Calculated properties

Task: estimate the r2SCAN+rVV10 result for VTeSe4 in C2/m.
Answer: exfoliation energy 19.6 meV Å⁻², E_exfoliation 80 meV atom⁻¹, monolayer density of states at the Fermi level 0.17 per eV per atom, monolayer band overlap 0.33 eV and monolayer WF 5.54 eV

Task: estimate the vdW-DF3-opt2 result for InGaSeS in P-3m1.
Answer: exfoliation energy 17.2 meV Å⁻², isolated-layer ionization energy IE (work function if metallic) 6.342 eV, total magnetic moment per area of an isolated single layer 0 μB per nm², computed difference between the minimum direct gap and the fundamental band gap of the freestanding monolayer 0.11 eV and computed band gap shift of the free-standing single layer relative to the bulk 1.16 eV

Task: estimate the r2SCAN+rVV10 result for Pd4SbTe6I in P3m1.
Answer: exfoliation energy 26.5 meV Å⁻² and exfoliation energy without dispersion correction 7.1 meV Å⁻²

Q: What does r2SCAN+rVV10 give for PdBi2 in I4/mmm?
A: The exfoliation energy is 39.4 meV Å⁻², the E_exfoliation is 149 meV atom⁻¹, the monolayer density of states at the Fermi level is 0.33 per eV per atom, the monolayer WF is 3.65 eV and the layer thickness z_max − z_min from atomic coordinates is 3.67 angstrom.

Q: What does r2SCAN+rVV10 give for TaS2 (tantalum disulfide) in R-3m?
A: The exfoliation energy is 22.2 meV Å⁻², the E_exfoliation is 73 meV atom⁻¹, the exfoliation energy relative to a lower-energy bulk stacking is 23.0 meV Å⁻², the monolayer density of states at the Fermi level is 0.48 per eV per atom and the monolayer WF is 5.16 eV.

Task: estimate the r2SCAN+rVV10 result for RhTeBr in Pmmn.
Answer: exfoliation energy 19.5 meV Å⁻²

Q: What does r2SCAN+rVV10 give for CuPt2F12 in P-1 (remark: The free layer's work function lies outside the usual range, so it may be wrong)?
A: The exfoliation energy is 21.1 meV Å⁻², the E_exfoliation is 32 meV atom⁻¹, the monolayer density of states at the Fermi level is 0.68 per eV per atom and the monolayer WF is 9.44 eV.